DFT results

formula  symmetry  method  result
Cr-Rh-Pt compound CrRh₄Pt₄  I4/mmm  r2SCAN  energy above hull 4 meV/atom; cohesive energy 5.49 eV/atom; states at Fermi level 1.06 per eV per atom; unenhanced Sommerfeld coefficient 22.59 mJ/(mol K²); density 16.03 g/cm³; formation energy with spin-orbit coupling -0.152 eV/atom
Ni-Pt-Cu compound Ni₈Pt₆Cu  P-1  r2SCAN  energy above hull 31 meV/atom; cohesive energy 5.10 eV/atom; states at Fermi level 0.92 per eV per atom; unenhanced Sommerfeld coefficient 32.5 mJ/(mol K²); density 14.83 g/cm³; formation energy with spin-orbit coupling -0.086 eV/atom
PdInIrO6  P-31c  r2SCAN  energy above hull 106 meV/atom; cohesive energy 4.34 eV/atom; states at Fermi level 0.26 per eV per atom; unenhanced Sommerfeld coefficient 5.40 mJ/(mol K²); density 8.13 g/cm³; formation energy with spin-orbit coupling -0.953 eV/atom
B₂Nb₅P  I4/mcm  r2SCAN  energy above hull 0.0 meV/atom; cohesive energy 6.84 eV/atom; states at Fermi level 0.21 per eV per atom; unenhanced Sommerfeld coefficient 4.00 mJ/(mol K²); density 7.74 g/cm³
SrNiRhGe2  P4/nmm  r2SCAN  energy above hull 27 meV/atom; cohesive energy 4.59 eV/atom; states at Fermi level 0.41 per eV per atom; unenhanced Sommerfeld coefficient 4.85 mJ/(mol K²); density 7.34 g/cm³
Zr-Ru-Ir compound Zr₆RuIr₅  P2/m  r2SCAN  energy above hull 79 meV/atom; cohesive energy 7.19 eV/atom; states at Fermi level 0.63 per eV per atom; unenhanced Sommerfeld coefficient 17.9 mJ/(mol K²); density 12.57 g/cm³; formation energy with spin-orbit coupling -0.843 eV/atom
CaNiRuP₂ (calcium nickel ruthenium phosphide)  I-4m2  r2SCAN  energy above hull 86 meV/atom; cohesive energy 4.85 eV/atom; states at Fermi level 0.32 per eV per atom; unenhanced Sommerfeld coefficient 3.80 mJ/(mol K²); density 5.79 g/cm³
RbSrRhO₃ (rubidium strontium rhodium oxide)  C2/m  r2SCAN  energy above hull 21 meV/atom; cohesive energy 4.53 eV/atom; states at Fermi level 0.29 per eV per atom; unenhanced Sommerfeld coefficient 4.14 mJ/(mol K²); density 5.29 g/cm³
Nb12NiIn3  Pmmm  r2SCAN  energy above hull 55 meV/atom; cohesive energy 5.61 eV/atom; states at Fermi level 1.10 per eV per atom; unenhanced Sommerfeld coefficient 41.4 mJ/(mol K²); density 8.70 g/cm³
La2P3  R-3m  r2SCAN  energy above hull 143 meV/atom; cohesive energy 4.95 eV/atom; states at Fermi level 0.24 per eV per atom; unenhanced Sommerfeld coefficient 2.85 mJ/(mol K²); density 5.23 g/cm³
La₃Co₂Ge₇ (lanthanum cobalt germanide)  Cmmm  r2SCAN  energy above hull 55 meV/atom; cohesive energy 4.63 eV/atom; states at Fermi level 0.56 per eV per atom; unenhanced Sommerfeld coefficient 15.8 mJ/(mol K²); density 7.21 g/cm³
NiCo₂FeSe₆ (nickel cobalt iron selenide)  R3  r2SCAN  energy above hull 107 meV/atom; cohesive energy 3.66 eV/atom; states at Fermi level 0.51 per eV per atom; unenhanced Sommerfeld coefficient 12.1 mJ/(mol K²); density 6.88 g/cm³
Cs₃NpSn₂Te₆ (cesium neptunium tin telluride)  C2/m  r2SCAN+rVV10  energy above hull 63 meV/atom; cohesive energy 3.34 eV/atom; states at Fermi level 0.41 per eV per atom; unenhanced Sommerfeld coefficient 11.6 mJ/(mol K²); density 5.71 g/cm³; formation energy with spin-orbit coupling -0.904 eV/atom
Co-Pd-In compound Co₄PdIn₅  P4/mmm  r2SCAN  energy above hull 187 meV/atom; cohesive energy 3.47 eV/atom; states at Fermi level 0.45 per eV per atom; unenhanced Sommerfeld coefficient 10.6 mJ/(mol K²); density 9.67 g/cm³
Y2Ni3PtAs4  P-4m2  r2SCAN  energy above hull 92 meV/atom; cohesive energy 4.78 eV/atom; states at Fermi level 0.40 per eV per atom; unenhanced Sommerfeld coefficient 9.4 mJ/(mol K²); density 8.49 g/cm³; formation energy with spin-orbit coupling -0.840 eV/atom
Rb₂CoBr₅ (rubidium cobalt bromide)  Pmmm  r2SCAN+U+rVV10  energy above hull 87 meV/atom; states at Fermi level 0.26 per eV per atom; unenhanced Sommerfeld coefficient 4.96 mJ/(mol K²); density 3.96 g/cm³
Th-Cd-Pb compound Th₂Cd₃Pb₃  Pmmm  r2SCAN  energy above hull 15 meV/atom; cohesive energy 3.24 eV/atom; states at Fermi level 0.55 per eV per atom; unenhanced Sommerfeld coefficient 10.32 mJ/(mol K²); density 10.86 g/cm³; formation energy with spin-orbit coupling -0.312 eV/atom
Na₂CaBiF₈ (sodium calcium bismuth fluoride)  Pmmm  r2SCAN  energy above hull 77 meV/atom; cohesive energy 4.10 eV/atom; states at Fermi level 0.21 per eV per atom; unenhanced Sommerfeld coefficient 5.9 mJ/(mol K²); density 4.59 g/cm³; formation energy with spin-orbit coupling -2.918 eV/atom
Y2MgNi2  Immm  r2SCAN  energy above hull 27 meV/atom; cohesive energy 4.15 eV/atom; states at Fermi level 0.69 per eV per atom; unenhanced Sommerfeld coefficient 8.10 mJ/(mol K²); density 5.33 g/cm³
NiPd3Se8  C2/m  r2SCAN+rVV10  energy above hull 7 meV/atom; cohesive energy 3.64 eV/atom; states at Fermi level 0.40 per eV per atom; unenhanced Sommerfeld coefficient 11.2 mJ/(mol K²); density 7.19 g/cm³
Sr3Ni4Ir2  C2/m  r2SCAN  energy above hull 33 meV/atom; cohesive energy 4.39 eV/atom; states at Fermi level 0.58 per eV per atom; unenhanced Sommerfeld coefficient 12.33 mJ/(mol K²); density 8.13 g/cm³; formation energy with spin-orbit coupling -0.142 eV/atom
BiSn₃S₆ (bismuth tin sulfide)  P2₁/m  r2SCAN+rVV10  energy above hull 67 meV/atom; cohesive energy 3.58 eV/atom; states at Fermi level 0.23 per eV per atom; unenhanced Sommerfeld coefficient 5.4 mJ/(mol K²); density 5.14 g/cm³; formation energy with spin-orbit coupling -0.401 eV/atom
Ta-Nb-Mo compound Ta₃Nb₆Mo  P2₁/m  r2SCAN  energy above hull 22 meV/atom; cohesive energy 6.84 eV/atom; states at Fermi level 1.16 per eV per atom; unenhanced Sommerfeld coefficient 27.4 mJ/(mol K²); density 11.19 g/cm³; formation energy with spin-orbit coupling -0.030 eV/atom
Zr5Si2Te2  Cmce  r2SCAN  energy above hull 0.0 meV/atom; cohesive energy 5.68 eV/atom; states at Fermi level 0.32 per eV per atom; unenhanced Sommerfeld coefficient 6.84 mJ/(mol K²); density 6.75 g/cm³; formation energy with spin-orbit coupling -0.976 eV/atom
La-Pd-Zn compound LaPd₆Zn  P4/mmm  r2SCAN  energy above hull 64 meV/atom; cohesive energy 4.29 eV/atom; states at Fermi level 0.73 per eV per atom; unenhanced Sommerfeld coefficient 13.68 mJ/(mol K²); density 10.52 g/cm³
Ir-Zr-Sn compound Ir₂ZrSn  P6₃/mmc  r2SCAN  energy above hull 86 meV/atom; cohesive energy 6.47 eV/atom; states at Fermi level 0.61 per eV per atom; unenhanced Sommerfeld coefficient 5.72 mJ/(mol K²); density 13.54 g/cm³; formation energy with spin-orbit coupling -0.654 eV/atom
Mg-Rh-In compound MgRh₃In₂  P4/mmm  r2SCAN  energy above hull 40 meV/atom; cohesive energy 4.37 eV/atom; states at Fermi level 0.23 per eV per atom; unenhanced Sommerfeld coefficient 3.30 mJ/(mol K²); density 9.80 g/cm³
Y-Pt-Ga compound YPt₄Ga₂  P4₂/mnm  r2SCAN  energy above hull 58 meV/atom; cohesive energy 5.55 eV/atom; states at Fermi level 0.32 per eV per atom; unenhanced Sommerfeld coefficient 5.25 mJ/(mol K²); density 13.99 g/cm³; formation energy with spin-orbit coupling -0.871 eV/atom
Tl₂InPaSe₄ (thallium indium protactinium selenide)  P2/m  r2SCAN+rVV10  energy above hull 64 meV/atom; cohesive energy 4.04 eV/atom; states at Fermi level 0.40 per eV per atom; unenhanced Sommerfeld coefficient 7.44 mJ/(mol K²); density 7.64 g/cm³; formation energy with spin-orbit coupling -0.879 eV/atom
Sc-Hf-Al compound Sc₁₄HfAl  Amm2  r2SCAN  energy above hull 80 meV/atom; cohesive energy 4.14 eV/atom; states at Fermi level 0.95 per eV per atom; unenhanced Sommerfeld coefficient 36.0 mJ/(mol K²); density 3.61 g/cm³; formation energy with spin-orbit coupling 0.004 eV/atom
V-Mo compound VMo  Imma  r2SCAN  energy above hull 0.0 meV/atom; cohesive energy 5.28 eV/atom; states at Fermi level 0.67 per eV per atom; unenhanced Sommerfeld coefficient 3.18 mJ/(mol K²); density 8.50 g/cm³
ordered Ga₀.₅Al₀.₅  P-1  r2SCAN  energy above hull 92 meV/atom; cohesive energy 3.12 eV/atom; states at Fermi level 0.37 per eV per atom; unenhanced Sommerfeld coefficient 0.88 mJ/(mol K²); density 4.84 g/cm³